Computed values

r²SCAN+U+rVV10 gives FeTiO3 in Cc, No. 9 a net moment of 0.00 μB/formula unit.

PBE+U gives Na3LiV8O16 in Pm, No. 6 (remark: another spin order may be lower) a total spin moment of 12.01 μB per formula unit.

DFT-PBE gives La3Co4Si4 in Immm, No. 71 a magnetic moment of 0.49 μB per formula unit.

DFT-r2SCAN gives Mg3VO2N2 in R-3m (remark: the magnetic order is undecided) a total magnetic moment of 1.00 μB per formula unit.

r²SCAN+rVV10 predicts that HfGe2Te5 in Cmcm has a total magnetic moment per formula unit of 0.00 μB.

DFT-r2SCAN predicts that LiNi3B2 in Imma has a magnetic moment per formula unit of 0.00 μB.

r²SCAN+D4 gives Te2O3F2 in Pmn21, No. 31 a total magnetic moment of 0.00 μB per formula unit.

DFT-PBEsol gives BaGe5 in P6/mmm, No. 191 a net moment of 0.00 μB/formula unit.